Sc2AlB6 in Pbam, #55
functional: DFT (r2SCAN)
reflectance (450 nm): 42 %
reflectance (550 nm): 42 %
reflectance (633 nm): 43 %
reflectance (650 nm): 44 %

Ti2Co in Cmcm, #63
functional: DFT (r2SCAN)
reflectance (450 nm): 54 %
reflectance (550 nm): 53 %
reflectance (633 nm): 53 %
reflectance (650 nm): 53 %

MnCo2Zn in P4/mmm
functional: DFT (r2SCAN)
reflectance (450 nm): 54 %
reflectance (550 nm): 54 %
reflectance (633 nm): 52 %
reflectance (650 nm): 52 %

LaIrPdSn2 in P21/m, #11
functional: DFT (r2SCAN)
reflectance (450 nm): 40 %
reflectance (550 nm): 43 %
reflectance (633 nm): 50 %
reflectance (650 nm): 52 %